Simulation summary

| formula | space group | functional | result |
|---|---|---|---|
| AgVF6 | No. 166 | DFT (r2SCAN) | electric field gradient Vzz at F 6.78 ×10²¹ V/m²; quadrupole asymmetry parameter for fluorine 0.42 |
| PtInF6 | P-1 | DFT (r2SCAN) | electric field gradient Vzz at In -12.4 ×10²¹ V/m²; quadrupole asymmetry parameter for indium 0.07; abs(CQ) for In 232 MHz; highest ν_NQR(In) 38.7 MHz |
| Zr2Ni3 | No. 43 | DFT (r2SCAN) | electric field gradient Vzz at Zr -3.27 ×10²¹ V/m²; quadrupole asymmetry parameter for zirconium 0.72; abs(CQ) for Zr 13.9 MHz; highest ν_NQR(Zr) 3.86 MHz |
| VMnRu2 | P4/mmm | DFT (r2SCAN) | electric field gradient Vzz at V 0.90 ×10²¹ V/m²; quadrupole asymmetry parameter for vanadium 0.08; abs(CQ) for V 1.13 MHz; highest ν_NQR(V) 0.243 MHz; electric field gradient Vzz at Mn 1.23 ×10²¹ V/m²; quadrupole asymmetry parameter for manganese 0.21 |
| TlSnVI6 | P312 | r2SCAN+U+rVV10 | electric field gradient Vzz at Tl -2.51 ×10²¹ V/m²; quadrupole asymmetry parameter for thallium 0.00; electric field gradient Vzz at Sn 1.04 ×10²¹ V/m²; quadrupole asymmetry parameter for tin 0.00; electric field gradient Vzz at V 0.054 ×10²¹ V/m²; quadrupole asymmetry parameter for vanadium 0.00 |
| TlTa3O6(SeO3)2 | No. 164 | DFT (r2SCAN) | electric field gradient Vzz at Tl 4.29 ×10²¹ V/m²; quadrupole asymmetry parameter for thallium 0.00; electric field gradient Vzz at Se -33.7 ×10²¹ V/m²; quadrupole asymmetry parameter for selenium 0.00 |
| CuGa2S4 | P-42m | DFT (r2SCAN) | electric field gradient Vzz at Cu 1.85 ×10²¹ V/m²; quadrupole asymmetry parameter for copper 0.00; abs(CQ) for Cu 9.84 MHz; highest ν_NQR(Cu) 4.92 MHz; electric field gradient Vzz at Ga -0.24 ×10²¹ V/m²; quadrupole asymmetry parameter for gallium 0.84 |
| Ni2SbTe2 | P63/mmc | r2SCAN+rVV10 | electric field gradient Vzz at Ni -0.54 ×10²¹ V/m²; quadrupole asymmetry parameter for nickel 0.00; abs(CQ) for Ni 2.11 MHz; highest ν_NQR(Ni) 1.05 MHz; electric field gradient Vzz at Sb 17.6 ×10²¹ V/m²; quadrupole asymmetry parameter for antimony 0.00 |
| Ca2RuN2 | No. 12 | DFT (r2SCAN) | electric field gradient Vzz at Ru -14.9 ×10²¹ V/m²; quadrupole asymmetry parameter for ruthenium 0.36; abs(CQ) for Ru 166 MHz; highest ν_NQR(Ru) 48.6 MHz |
| V6CrSi | No. 200 | DFT (r2SCAN) | electric field gradient Vzz at V -4.28 ×10²¹ V/m²; quadrupole asymmetry parameter for vanadium 0.86; abs(CQ) for V 5.39 MHz; highest ν_NQR(V) 1.06 MHz; electric field gradient Vzz at Cr 0.00 ×10²¹ V/m²; electric field gradient Vzz at Si 0.00 ×10²¹ V/m² |
| LiCa2PuTe4 | No. 10 | r2SCAN+rVV10 | electric field gradient Vzz at Li 0.022 ×10²¹ V/m²; quadrupole asymmetry parameter for lithium 0.28; abs(CQ) for Li 0.021 MHz; highest ν_NQR(Li) 0.011 MHz |
| BaMg2Au | No. 63 | DFT (r2SCAN) | electric field gradient Vzz at Ba 6.62 ×10²¹ V/m²; quadrupole asymmetry parameter for barium 0.79; abs(CQ) for Ba 37.8 MHz; highest ν_NQR(Ba) 20.7 MHz; electric field gradient Vzz at Mg 1.23 ×10²¹ V/m²; quadrupole asymmetry parameter for magnesium 0.52 |
| WMo2Te2Se4 | No. 156 | r2SCAN+rVV10 | electric field gradient Vzz at W -19.3 ×10²¹ V/m²; quadrupole asymmetry parameter for tungsten 0.00 |
| NaLuCl4 | Pbcn | r2SCAN+rVV10 | electric field gradient Vzz at Na -0.27 ×10²¹ V/m²; quadrupole asymmetry parameter for sodium 0.53; abs(CQ) for Na 0.678 MHz; highest ν_NQR(Na) 0.354 MHz; electric field gradient Vzz at Lu 5.22 ×10²¹ V/m²; quadrupole asymmetry parameter for lutetium 0.07 |
| La3PdSn3Ge2 | No. 189 | DFT (r2SCAN) | electric field gradient Vzz at La 4.00 ×10²¹ V/m²; quadrupole asymmetry parameter for lanthanum 0.41; abs(CQ) for La 19.9 MHz; highest ν_NQR(La) 4.20 MHz; electric field gradient Vzz at Pd -2.51 ×10²¹ V/m²; quadrupole asymmetry parameter for palladium 0.00 |
| ordered CaPd2Sb0.5As1.5 | No. 115 | DFT (r2SCAN) | electric field gradient Vzz at Ca 0.56 ×10²¹ V/m²; quadrupole asymmetry parameter for calcium 0.29; abs(CQ) for Ca 0.557 MHz; highest ν_NQR(Ca) 0.118 MHz; electric field gradient Vzz at Sb -17.1 ×10²¹ V/m²; quadrupole asymmetry parameter for antimony 0.00 |
| Hf2ZrC3 | No. 164 | DFT (r2SCAN) | electric field gradient Vzz at Hf 0.20 ×10²¹ V/m²; quadrupole asymmetry parameter for hafnium 0.00; abs(CQ) for Hf 16.6 MHz; highest ν_NQR(Hf) 3.56 MHz; electric field gradient Vzz at Zr -0.20 ×10²¹ V/m²; quadrupole asymmetry parameter for zirconium 0.00 |
| Dy2NiSn6 | No. 65 | DFT (r2SCAN) | electric field gradient Vzz at Ni -2.47 ×10²¹ V/m²; quadrupole asymmetry parameter for nickel 0.06; abs(CQ) for Ni 9.69 MHz; highest ν_NQR(Ni) 4.85 MHz |
| Sc4NiRh2Pd | No. 166 | DFT (r2SCAN) | electric field gradient Vzz at Ni 0.62 ×10²¹ V/m²; quadrupole asymmetry parameter for nickel 0.00; abs(CQ) for Ni 2.42 MHz; highest ν_NQR(Ni) 1.21 MHz; electric field gradient Vzz at Rh -0.06 ×10²¹ V/m²; quadrupole asymmetry parameter for rhodium 0.00 |
| Pb2NbO2(SeO3)2Br | No. 4 | DFT (r2SCAN) | electric field gradient Vzz at Nb -5.72 ×10²¹ V/m²; quadrupole asymmetry parameter for niobium 0.61; abs(CQ) for Nb 44.3 MHz; highest ν_NQR(Nb) 7.15 MHz; electric field gradient Vzz at Br 4.12 ×10²¹ V/m²; quadrupole asymmetry parameter for bromine 0.76 |
| CsK2MnCl5 | No. 140 | r2SCAN+U+rVV10 | electric field gradient Vzz at Cs -4.84 ×10²¹ V/m²; quadrupole asymmetry parameter for cesium 0.00; abs(CQ) for Cs 0.402 MHz; highest ν_NQR(Cs) 0.086 MHz; electric field gradient Vzz at K -1.48 ×10²¹ V/m²; quadrupole asymmetry parameter for potassium 0.21 |
| SrPd(PO4)2 | No. 15 | DFT (r2SCAN) | electric field gradient Vzz at Sr -6.16 ×10²¹ V/m²; quadrupole asymmetry parameter for strontium 0.35; abs(CQ) for Sr 45.5 MHz; highest ν_NQR(Sr) 7.50 MHz; electric field gradient Vzz at P -2.70 ×10²¹ V/m²; quadrupole asymmetry parameter for phosphorus 0.26 |
| TiWFe4 | F-43m | DFT (r2SCAN) | electric field gradient Vzz at Ti 0.00 ×10²¹ V/m²; electric field gradient Vzz at W 0.00 ×10²¹ V/m²; electric field gradient Vzz at Fe -4.78 ×10²¹ V/m²; quadrupole asymmetry parameter for iron 0.00 |
| ordered Hf2CuAs0.5P0.5 | No. 6 | DFT (r2SCAN) | electric field gradient Vzz at As 3.23 ×10²¹ V/m²; quadrupole asymmetry parameter for arsenic 0.13; abs(CQ) for As 24.3 MHz; highest ν_NQR(As) 12.2 MHz; electric field gradient Vzz at P 1.34 ×10²¹ V/m²; quadrupole asymmetry parameter for phosphorus 0.50 |